Calculated properties

## trirutile-type lithium hexafluoromolybdate(IV)
r²SCAN+U results
size of the Mo NMR quadrupolar coupling C_Q: 8.37 MHz
highest-frequency Mo NQR line: 2.51 MHz

## SnZnCuHf (Pmmm)
r²SCAN results
size of the Cu NMR quadrupolar coupling C_Q: 13.6 MHz
highest-frequency Cu NQR line: 6.95 MHz
EFG tensor eigenvalue V_zz for Zn: 4.78 ×10²¹ V/m²
asymmetry parameter η of the Zn EFG tensor: 0.62
size of the Zn NMR quadrupolar coupling C_Q: 14.1 MHz
highest-frequency Zn NQR line: 3.97 MHz

## La3NiIn (C2/m)
r²SCAN results
size of the In NMR quadrupolar coupling C_Q: 137 MHz
highest-frequency In NQR line: 21.4 MHz

## PuNa2Cs2S4 (C2/m)
r²SCAN+rVV10 results
size of the Na NMR quadrupolar coupling C_Q: 1.35 MHz
highest-frequency Na NQR line: 0.676 MHz

## Ru3Sc3GeAs2 (P-62m)
r²SCAN results
size of the Ru NMR quadrupolar coupling C_Q: 30.2 MHz
highest-frequency Ru NQR line: 8.96 MHz
EFG tensor eigenvalue V_zz for Ge: -3.95 ×10²¹ V/m²
asymmetry parameter η of the Ge EFG tensor: 0.00
size of the Ge NMR quadrupolar coupling C_Q: 18.7 MHz
highest-frequency Ge NQR line: 3.12 MHz

## Co6HfGe6 (P6/mmm)
r²SCAN results
size of the Co NMR quadrupolar coupling C_Q: 14.0 MHz
highest-frequency Co NQR line: 2.82 MHz

## KNaIn2Cl8 (I-4)
r²SCAN+rVV10 results
size of the Na NMR quadrupolar coupling C_Q: 0.338 MHz
highest-frequency Na NQR line: 0.169 MHz

## CaSrF4 (I4_1/amd)
r²SCAN results
size of the Ca NMR quadrupolar coupling C_Q: 0.325 MHz
highest-frequency Ca NQR line: 0.070 MHz
EFG tensor eigenvalue V_zz for F: 0.88 ×10²¹ V/m²
asymmetry parameter η of the F EFG tensor: 0.67

## BaMgZn2Si2 (P-3m1)
r²SCAN results
size of the Mg NMR quadrupolar coupling C_Q: 0.364 MHz
highest-frequency Mg NQR line: 0.109 MHz
EFG tensor eigenvalue V_zz for Zn: 8.73 ×10²¹ V/m²
asymmetry parameter η of the Zn EFG tensor: 0.00
size of the Zn NMR quadrupolar coupling C_Q: 25.7 MHz
highest-frequency Zn NQR line: 7.72 MHz

## KGdBeF6 (P21/m)
r²SCAN results
size of the Gd NMR quadrupolar coupling C_Q: 281 MHz
highest-frequency Gd NQR line: 149 MHz
EFG tensor eigenvalue V_zz for Be: -0.079 ×10²¹ V/m²
asymmetry parameter η of the Be EFG tensor: 0.78
size of the Be NMR quadrupolar coupling C_Q: 0.101 MHz
highest-frequency Be NQR line: 0.056 MHz

## MoY6Sb2 (P-62m)
r²SCAN+rVV10 results
size of the Sb NMR quadrupolar coupling C_Q: 6.59 MHz
highest-frequency Sb NQR line: 1.98 MHz

## Mn2CoRu (Imm2)
r²SCAN results
size of the Ru NMR quadrupolar coupling C_Q: 25.6 MHz
highest-frequency Ru NQR line: 7.26 MHz

## Ir5Ba2B4 (Fmmm)
r²SCAN results
size of the B NMR quadrupolar coupling C_Q: 0.648 MHz
highest-frequency B NQR line: 0.342 MHz

## C20H14ClNO4 (P-1)
r²SCAN+rVV10 results
size of the Cl NMR quadrupolar coupling C_Q: 69.0 MHz
highest-frequency Cl NQR line: 34.5 MHz

## TaNiZn (Pmma)
r²SCAN results
size of the Ni NMR quadrupolar coupling C_Q: 7.91 MHz
highest-frequency Ni NQR line: 4.18 MHz
EFG tensor eigenvalue V_zz for Zn: 5.27 ×10²¹ V/m²
asymmetry parameter η of the Zn EFG tensor: 0.62
size of the Zn NMR quadrupolar coupling C_Q: 15.5 MHz
highest-frequency Zn NQR line: 4.38 MHz

## Ga2CaSr2 (R-3m)
r²SCAN results
size of the Ca NMR quadrupolar coupling C_Q: 0.083 MHz
highest-frequency Ca NQR line: 0.018 MHz
EFG tensor eigenvalue V_zz for Ga: -4.56 ×10²¹ V/m²
asymmetry parameter η of the Ga EFG tensor: 0.00
size of the Ga NMR quadrupolar coupling C_Q: 18.8 MHz
highest-frequency Ga NQR line: 9.42 MHz

## GaMn4Ge3 (R3)
r²SCAN results
size of the Ge NMR quadrupolar coupling C_Q: 39.3 MHz
highest-frequency Ge NQR line: 6.55 MHz

## Cu2NbZrGe4 (P4mm)
r²SCAN results
size of the Nb NMR quadrupolar coupling C_Q: 27.1 MHz
highest-frequency Nb NQR line: 4.51 MHz
EFG tensor eigenvalue V_zz for Cu: 1.70 ×10²¹ V/m²
asymmetry parameter η of the Cu EFG tensor: 0.03
size of the Cu NMR quadrupolar coupling C_Q: 9.03 MHz
highest-frequency Cu NQR line: 4.52 MHz

## GaPt6Ba2Sb (C2/m)
r²SCAN results
size of the Ga NMR quadrupolar coupling C_Q: 44.1 MHz
highest-frequency Ga NQR line: 22.1 MHz
EFG tensor eigenvalue V_zz for Sb: -5.53 ×10²¹ V/m²
asymmetry parameter η of the Sb EFG tensor: 0.48
size of the Sb NMR quadrupolar coupling C_Q: 72.7 MHz
highest-frequency Sb NQR line: 20.9 MHz

## NbTl2LiS4 (Fddd)
r²SCAN+rVV10 results
size of the S NMR quadrupolar coupling C_Q: 4.00 MHz
highest-frequency S NQR line: 2.20 MHz

## BiAu4Sb (Amm2)
r²SCAN results
size of the Sb NMR quadrupolar coupling C_Q: 77.0 MHz
highest-frequency Sb NQR line: 21.8 MHz

## Zr6O (P-31c)
r²SCAN results
size of the O NMR quadrupolar coupling C_Q: 0.133 MHz
highest-frequency O NQR line: 0.040 MHz

## C18H14ClNO2 (P2_1)
r²SCAN+rVV10 results
size of the Cl NMR quadrupolar coupling C_Q: 67.1 MHz
highest-frequency Cl NQR line: 33.7 MHz

## Ba2SrS3 (Immm)
r²SCAN+rVV10 results
size of the Sr NMR quadrupolar coupling C_Q: 16.2 MHz
highest-frequency Sr NQR line: 2.58 MHz

## ZnAu6Sr2Ge (C2/m)
r²SCAN results
size of the Zn NMR quadrupolar coupling C_Q: 17.3 MHz
highest-frequency Zn NQR line: 5.14 MHz
EFG tensor eigenvalue V_zz for Ge: -6.17 ×10²¹ V/m²
size of the Ge NMR quadrupolar coupling C_Q: 29.3 MHz
highest-frequency Ge NQR line: 4.87 MHz

## In2NiLa5 (Pbam)
r²SCAN results
size of the In NMR quadrupolar coupling C_Q: 112 MHz
highest-frequency In NQR line: 18.5 MHz

## Ag5MgSbO6 (P-31c)
r²SCAN results
size of the Sb NMR quadrupolar coupling C_Q: 5.92 MHz
highest-frequency Sb NQR line: 1.78 MHz
EFG tensor eigenvalue V_zz for O: 7.66 ×10²¹ V/m²
asymmetry parameter η of the O EFG tensor: 0.45
size of the O NMR quadrupolar coupling C_Q: 4.74 MHz
highest-frequency O NQR line: 1.37 MHz

## Mn4VSc (R3m)
r²SCAN results
size of the V NMR quadrupolar coupling C_Q: 0.572 MHz
highest-frequency V NQR line: 0.123 MHz

## IrNiBaSi2 (I-4m2)
r²SCAN results
size of the Ni NMR quadrupolar coupling C_Q: 2.71 MHz
highest-frequency Ni NQR line: 1.35 MHz
EFG tensor eigenvalue V_zz for Si: -1.65 ×10²¹ V/m²